R-3m CdCN2(01-12) on P-3m1 Ge2Sb2Te5(0001) | r2SCAN+rVV10 with HSE06 band edges | VBM of the film relative to the substrate -0.72 eV | CBM of the film relative to the substrate 2.55 eV
ZnGeAs2(110) [I-42d] deposited on AlInP2(112) [P-4m2] [zincblende (110)], lattice match 2 | HSE06 (remark: not checked against measurements) | VBM of the film relative to the substrate 0.74 eV | CBM of the film relative to the substrate -0.40 eV
RbHoO2(10-14) [R-3m] deposited on Ta3N5(001) [Cmcm] | r2SCAN+rVV10 with HSE06 band edges (remark: 4f levels left out) | VBM of the film relative to the substrate -2.10 eV | CBM of the film relative to the substrate 0.726 eV
CsAu(110) [Pm-3m] deposited on GaSb(110) [F-43m] | r2SCAN+rVV10 with HSE06 band edges | VBM of the film relative to the substrate -1.23 eV | CBM of the film relative to the substrate -0.77 eV
Gd2O3(110) [Ia-3] deposited on CdZnTe2(112) [P-4m2] [zincblende (110)] | r2SCAN+rVV10 with HSE06 band edges (remark: 4f levels left out) | VBM of the film relative to the substrate -2.12 eV | CBM of the film relative to the substrate 1.75 eV
Pnma MoO3(100) on P4/nmm WO3(001) | r2SCAN+rVV10 with HSE06 band edges | VBM of the film relative to the substrate -0.789 eV | CBM of the film relative to the substrate 0.750 eV
LiI(100) [Fm-3m] deposited on Cu2CdGeSe4(001) [I-42m] | r2SCAN+rVV10 with HSE06 band edges | VBM of the film relative to the substrate -1.13 eV | CBM of the film relative to the substrate 3.01 eV
SrHCl(001) [P4/nmm] deposited on RbHgF3(100) [Pm-3m] | r2SCAN+rVV10 with HSE06 band edges | VBM of the film relative to the substrate 1.26 eV | CBM of the film relative to the substrate 4.08 eV
CuInSe2(110) [I-42d] deposited on KErTe2(10-11) [R-3m] | r2SCAN+rVV10 with HSE06 band edges (remark: 4f levels left out) | VBM of the film relative to the substrate -0.17 eV | CBM of the film relative to the substrate -1.08 eV
SrZnF4(112) [I41/a] deposited on Cs2S3(110) [Cmc21] | r2SCAN+rVV10 with HSE06 band edges | VBM of the film relative to the substrate -4.68 eV | CBM of the film relative to the substrate 0.563 eV
Ta3N5(001) [Cmcm] deposited on Ba2TiO4(10-1) [P21/c] | r2SCAN+rVV10 with HSE06 band edges | VBM of the film relative to the substrate 0.95 eV | CBM of the film relative to the substrate -2.58 eV
Lu2Si2O7(110) [C2/m] deposited on Si(111) [Fd-3m] | r2SCAN+rVV10 with HSE06 band edges | VBM of the film relative to the substrate -4.53 eV | CBM of the film relative to the substrate 1.08 eV
In2O3(100) [Ia-3] deposited on Bi2MgO6(100) [P42/mnm] | r2SCAN+rVV10 with HSE06 band edges | VBM of the film relative to the substrate -0.01 eV | CBM of the film relative to the substrate 1.52 eV
AlInAs2(001) [P-4m2] [zincblende (100)] deposited on Si(100) [Fd-3m] | r2SCAN+rVV10 with HSE06 band edges | VBM of the film relative to the substrate -0.56 eV | CBM of the film relative to the substrate -0.27 eV
KSmS2(10-14) [R-3m] deposited on MoSe2(0001) [P63/mmc] | r2SCAN+rVV10 with HSE06 band edges (remark: 4f levels left out) | VBM of the film relative to the substrate -0.0749 eV | CBM of the film relative to the substrate 1.61 eV
CsPbF3(100) [Pm-3m] deposited on Ca4Sb2O(001) [I4/mmm] | r2SCAN+rVV10 with HSE06 band edges | VBM of the film relative to the substrate -2.68 eV
P21/m V2O5(001) on F-43m BP(111)B | r2SCAN+rVV10 with HSE06 band edges | VBM of the film relative to the substrate -1.88 eV | CBM of the film relative to the substrate -0.995 eV
C2/m AlNbO4(001) on P42/nmc ZrO2(101) | r2SCAN+rVV10 with HSE06 band edges | VBM of the film relative to the substrate 0.20 eV | CBM of the film relative to the substrate -0.38 eV
La2Zr2O7(110) [Fd-3m] deposited on BaF2(110) [Fm-3m] | r2SCAN+rVV10 with HSE06 band edges | VBM of the film relative to the substrate 2.52 eV | CBM of the film relative to the substrate -0.77 eV
HgF2(110) [Fm-3m] deposited on Ge(110) [Fd-3m], lattice match 2 | r2SCAN+rVV10 with HSE06 band edges | VBM of the film relative to the substrate -2.71 eV | CBM of the film relative to the substrate -0.900 eV
C2/m In2Ge2O7(010) on R-3 ZnTiO3(0001) | r2SCAN+rVV10 with HSE06 band edges | VBM of the film relative to the substrate -0.167 eV | CBM of the film relative to the substrate -1.05 eV
BaMg2Sb2(0001) [P-3m1] deposited on KDyS2(0001) [R-3m] | r2SCAN+rVV10 with HSE06 band edges (remark: 4f levels left out) | VBM of the film relative to the substrate -0.572 eV | CBM of the film relative to the substrate -2.57 eV
HfS2(0001) [P-3m1] deposited on 6H SiC(0001)B | r2SCAN+rVV10 with HSE06 band edges | VBM of the film relative to the substrate -0.69 eV | CBM of the film relative to the substrate -1.76 eV
ZrO2(110) [Fm-3m] deposited on BaMgF4(010) [Cmc21] | r2SCAN+rVV10 with HSE06 band edges | VBM of the film relative to the substrate 3.56 eV | CBM of the film relative to the substrate -0.91 eV